Formula  Symmetry  Theory  Result
Ti3VRh2  P4/mmm  r²SCAN  stiffness matrix element C11 234 GPa; stiffness matrix element C12 160 GPa; stiffness matrix element C13 123 GPa; stiffness matrix element C33 292 GPa; stiffness matrix element C44 68.5 GPa; stiffness matrix element C66 71.7 GPa
CsAgBr₂  P4/nmm, #129  r2SCAN+rVV10  Cs 5p electron count per atom (filled states) 6.0; occupied Cs 5p band centre relative to the VBM -7.70 eV; Ag 4d electron count per atom (filled states) 9.9; occupied Ag 4d band centre relative to the VBM -2.57 eV; Br 4p electron count per atom (filled states) 5.6; occupied Br 4p band centre relative to the VBM -2.26 eV
RbCrCl₃  P1̄, #2  r2SCAN+U+rVV10  stiffness matrix element C45 0.3 GPa; stiffness matrix element C46 -1.0 GPa; stiffness matrix element C56 -3.6 GPa
Ba₂Sc₂Ag₂SeS₅  Cm, #8  PBEsol  average electron effective mass 0.50 mₑ
Cs₃La₃CeS₈  R3̄m, #166  r2SCAN+rVV10  hole effective mass in the ab plane 1.4 mₑ; hole effective mass along the c axis 1.9 mₑ
Co₃ZnB₂  P6/mmm, #191  r²SCAN  formation energy per atom -0.01 eV atom⁻¹
RbCu₃S₂  C2/m, #12  r2SCAN + spin-orbit coupling  VB spin splitting 0.00 meV; linear-in-k valence-band spin-splitting parameter 0.00 eV Å; spin-splitting energy ΔE (CB) 0.00 meV; spin-splitting strength α in the conduction band 0.00 eV Å
MgAs₂O₆  P3̄1m, #162  PBEsol  formation energy per atom -1.70 eV atom⁻¹
LaPd2Al10  Fmmm  r²SCAN  interband imaginary permittivity ε″ at 0.5 eV 129; interband imaginary permittivity ε″ at 0.75 eV 83; interband imaginary permittivity ε″ at 1 eV 62; interband imaginary permittivity ε″ at 1.25 eV 51; interband imaginary permittivity ε″ at 1.5 eV 38; interband imaginary permittivity ε″ at 2 eV 29
PbMn₂F₆  P3̄1m, #162  PBEsol+SOC  net spin moment 1.11 Bohr magnetons per atom
HfMnSb  F4̄3m, #216  r²SCAN  largest atom-resolved magnetic moment 2.54 μB; magnetic polarization J 0.38 T; absolute value of the spin polarization at E_F 98 %; magnetic energy difference ΔE = E_other − E_FM (lowest-energy other order) 77 meV per magnetic atom
TaBrCl4  P-1  r2SCAN+rVV10  average electron effective mass 6.10 mₑ